Au2Cu [I4/mmm, tetragonal] was studied in DFT-PBEsol, where its volume of the unit cell equals 90.94 Å³ and its number of atoms in the cell equals 6.
Within DFT-PBEsol, BaSrZr2O6 [P4/mmm] is found to have a conventional cell volume (10 atoms) of 143.7 Å³.
Within DFT-r2SCAN, Ru2TaO6 [P4_2/mnm, tetragonal] is found to have a unit cell volume of 198.2 Å³ and a number of atoms in the cell of 18.
hafnium germanate [I4_1/amd, tetragonal] was studied in DFT (LDA), where its unit cell volume (Z = 4) equals 271.8 Å³.
HoPO4 [I41/amd] was studied in r2SCAN+D4, where its volume of the unit cell equals 280.1 Å³ and its number of atoms in the cell equals 24.
Within RPBE, hcp Sr [P63/mmc] is found to have a conventional cell volume of 118.0 Å³, a number of atoms in the cell of 2 and a volume per atom of 58.99 Å³.
Mg4Ga2BiSbN8 [Pm, monoclinic] was studied in optPBE-vdW, where its unit cell volume equals 219.3 Å³ and its number of formula units Z equals 1.
Within PBE+U, Ba2LaMn4O8 [Cmmm, orthorhombic] is found to have a unit cell volume (30 atoms) of 469.2 Å³ and a volume per atom of 15.64 Å³.
Mn2IrPd2Be [Pm, monoclinic] was studied in DFT-r2SCAN, where its volume of the conventional unit cell (12 atoms) equals 160.4 Å³.
Within DFT-HSE06, NbIrSi [F-43m, cubic] is found to have a unit cell volume (12 atoms) of 204.9 Å³.
PtAg2 [P-3m1, trigonal] was studied in DFT-r2SCAN, where its conventional cell volume (6 atoms) equals 98.22 Å³ and its volume per atom equals 16.37 Å³.
Within DFT-r2SCAN, Hf2InGa [P4/mmm] is found to have a cell volume V of 78.70 Å³ and a number of formula units Z of 1.
Within rev-vdW-DF2, ZrSeTe [C2/m, monoclinic] is found to have a conventional cell volume of 332.9 Å³ and a number of formula units Z of 4.
Within PBE+D3, Sn2GeSi [Pm] is found to have a volume of the unit cell of 345.0 Å³, a number of formula units Z of 3 and a volume per atom of 28.75 Å³.
Within DFT (LDA), Au4C2Ge [R3m, rhombohedral] is found to have a unit cell volume (hexagonal axes) of 319.3 Å³, a number of formula units Z of 3 and a volume per atom of 15.20 Å³.
CeScS2 [R-3m, rhombohedral] was studied in DFT-PBE, where its unit-cell volume (hexagonal axes, Z = 3) equals 244.7 Å³.